r²SCAN+rVV10 with HSE06 band edges predicts that tetragonal InGaAs₂(112) [zincblende (110)] with a bcc Nb(110) overlayer (remark: this method failed a lab check: a barrier's change between two metals on one substrate) has an n-type SBH of -0.14 eV and a p-type SBH of 0.70 eV. MACE-MPA-0 (machine-learned potential) gives phenacite-type germanium nitride a mean atomic volume of 12.7 Å³ per atom. r²SCAN with HSE06 band edges predicts that N on O's site in CaWO4 [I41/a] (in the growth that favours it most) has a formation energy at the VBM for charge state +3 of -1.43 eV, a formation energy at the VBM for charge state +2 of -0.60 eV, a formation energy at the VBM for charge state +1 of 0.93 eV, a formation energy at the VBM for charge state 0 of 2.65 eV and a formation energy at the VBM for charge state -1 of 4.93 eV. PBEsol predicts that tetragonal Cd₅OTe₄ [I-4m2] has a formation energy per atom of -0.43 eV atom⁻¹.